Calculated properties

compound	symmetry	functional	result
Rh-Zn compound Rh₃Zn₅	Cmmm	r2SCAN meta-GGA	mean Bader charge (Rh) -0.59 e; mean Bader charge (Zn) 0.35 e
K3LiPtO4	C2/c	r2SCAN meta-GGA	mean Bader charge (K) 0.83 e; mean Bader charge (Li) 0.88 e; mean Bader charge (Pt) 1.18 e; mean Bader charge (O) -1.14 e